Within r2SCAN+rVV10, monoclinic La$_{3}$Ge$_{3}$Br$_{2}$ (space group C2/m, No. 12) is found to have an energy above hull (E$_{hull}$) of 0.0 meV atom⁻¹, an E$_{coh}$ of 4.91 eV per atom, a DOS at the Fermi level of 0.27 per eV per atom, an unrenormalized Sommerfeld coefficient γ$_{0}$ of 5.04 mJ/(mol K²) and a theoretical density of 6.05 g/cm^3.

Within PBEsol+DMFT, orthorhombic Cr$_{2}$Mn (space group Cmcm, No. 63) (biaxially strained by -0.8% in the (010) plane) is found to have an electronic specific-heat coefficient γ of 13.149 mJ/(mol K²).

Within PBEsol+DMFT, rhombohedral Ta$_{2}$VCo$_{3}$ (space group R$\bar{3}$m, No. 166) is found to have an electronic specific-heat coefficient γ of 17.436 mJ/(mol K²).

Within PET-OMAD-S (machine-learned potential), monoclinic ordered SiSe$_{1.5}$S$_{0.5}$ (space group C2, No. 5) is found to have an isotropically averaged linear thermal expansion coefficient (TEC) at 300 K of 20.78 ×10⁻⁶ K⁻¹, an average Grüneisen parameter at 300 K of 0.803, a heat capacity at constant pressure (300 K) of 66.48 J/(mol K) and a third-law entropy at 298.15 K of 93.54 J/(mol K).

Ti3FeRh2 (space group Cmmm) was studied in r2SCAN, where its energy above hull (E$_{hull}$) equals 17 meV atom⁻¹, its E$_{coh}$ equals 5.56 eV per atom, its DOS at the Fermi level equals 0.73 per eV per atom, its unrenormalized Sommerfeld coefficient γ$_{0}$ equals 10.26 mJ/(mol K²) and its theoretical density equals 7.84 g/cm^3.

Within PBEsol+DMFT, tetragonal Ti$_{2}$Ru$_{3}$RhAl$_{2}$ (space group I$\bar{4}$m2, No. 119) is found to have an electronic specific-heat coefficient γ of 10.128 mJ/(mol K²).

cubic PdP$_{3}$ (space group Im$\bar{3}$, No. 204) was studied in r2SCAN, where its C$_{p}$(300 K) equals 88.4 J/(mol K), its mass-specific heat capacity at 300 K equals 0.443 kJ/(kg K) and its molar electronic heat capacity C$_{e}$ equals 1.2 J/(mol K).

Within r2SCAN, orthorhombic SrNi$_{2}$Ga$_{3}$ (space group Cmcm, No. 63) is found to have an energy above hull (E$_{hull}$) of 0.0 meV atom⁻¹, an E$_{coh}$ of 3.78 eV per atom, a DOS at the Fermi level of 0.49 per eV per atom, an unrenormalized Sommerfeld coefficient γ$_{0}$ of 6.90 mJ/(mol K²) and a theoretical density of 6.77 g/cm^3.

tetragonal IrNiPb$_{4}$ (space group P4/mmm, No. 123) was studied in PBEsol+DMFT, where its electronic specific-heat coefficient γ equals 7.710 mJ/(mol K²).

orthorhombic RbCdAuS$_{2}$ (space group Pcca, No. 54) was studied in r2SCAN+rVV10, where its molar heat capacity at constant volume at 50 K equals 61.0 J/(mol K), its molar heat capacity at constant volume at 100 K equals 88.5 J/(mol K), its molar heat capacity at constant volume at 200 K equals 111.0 J/(mol K), its molar heat capacity at constant volume at 298 K equals 118.0 J/(mol K), its molar heat capacity at constant volume at 600 K equals 123.0 J/(mol K) and its molar heat capacity at constant volume at 1000 K equals 124.0 J/(mol K).

Within PET-MAD, harmonic, at constant volume, on a structure that the potential relaxed and DFT didn't, orthorhombic Pb$_{2}$TiO$_{6}$ (space group Pbcn, No. 60) is found to have a harmonic vibrational heat capacity at T = 298 K using a machine-learning force field (MLFF) of 177.3 J/(mol K).

orthorhombic Y$_{3}$Co$_{3}$Ga$_{8}$ (space group Immm, No. 71) was studied in r2SCAN, where its energy above hull (E$_{hull}$) equals 44 meV atom⁻¹, its E$_{coh}$ equals 4.03 eV per atom, its DOS at the Fermi level equals 0.31 per eV per atom, its unrenormalized Sommerfeld coefficient γ$_{0}$ equals 10.2 mJ/(mol K²) and its theoretical density equals 6.97 g/cm^3.